Computed values

bismuth indium sulfide Bi3InS6 (R3m), at 300 K | r²SCAN+rVV10 | a-axis phonon thermal conductivity κ_ph: 1.9 W/(m·K) | κ_ph ∥ b: 1.9 W/(m·K)
BaMgAl3 (I-4m2), +1% uniaxial strain along [100] | r2SCAN meta-GGA | lowest ω_opt(Γ) (< 0 if imaginary): 109.4 1/cm